First-principles data

Crystal; Space group; Functional; Result
orthorhombic YZr2As3; Immm, no. 71; r²SCAN; states at the Fermi level 0.37 per eV per atom
hexagonal Sc3Zr3FeTe2; P-62m, no. 189; r²SCAN; states at Fermi level with spin-orbit coupling 0.72 per eV per atom